Computed values

| Crystal | Space group | System | Functional | Remark | Result |
|---|---|---|---|---|---|
| scheelite-type PrAsO4 | - | valence-band holes | r2SCAN with spin–orbit coupling | The holes are so heavy that they may hop rather than move in bands, which the calculation assumes | Seebeck coefficient (1e+18 cm⁻³ doping, 600 K) 862 μV/K; Seebeck coefficient (1e+19 cm⁻³ doping, 600 K) 664 μV/K; Seebeck coefficient (1e+20 cm⁻³ doping, 600 K) 465 μV/K; Seebeck coefficient (1e+21 cm⁻³ doping, 600 K) 269 μV/K |
| Tl3Sc3NpSe8 | R-3m | - | HSE06 | - | calculated bandgap energy 1.03 eV |